Simulation summary

[DFT-r2SCAN] cubic CaIn2O4 (Fd-3m, cubic), absolute temperature 600 K: percentage ratio of third-order to harmonic forces under classical thermal sampling = 24, percentage of the inverse lifetime of heat-carrying phonons due to four-phonon collisions = 8, coherence contribution to lattice thermal conductivity in percent = 9
[DFT-r2SCAN] ZrSiAs (Pnma): average QTAIM charge of Zr = 1.60 e, average QTAIM charge of Si = -0.45 e, average QTAIM charge of As = -1.15 e
[r²SCAN+rVV10] triclinic NbBr5 (P-1, triclinic): vib. free energy (50 K) = 21 meV/atom, vib. free energy (100 K) = 14 meV/atom, vib. free energy (200 K) = -15 meV/atom, vib. free energy (298 K) = -56 meV/atom, vib. free energy (600 K) = -223 meV/atom, vib. free energy (1000 K) = -504 meV/atom
[DFT-r2SCAN] cubic La3Pd20Ge6 (Fm-3m, cubic): Ge 4s orbital occupancy per atom = 1.3, normalized first moment of the occupied Ge 4s projected density of states about EF = -9.94 eV, Ge 4p orbital occupancy per atom = 2.8, normalized first moment of the occupied Ge 4p projected density of states about EF = -4.14 eV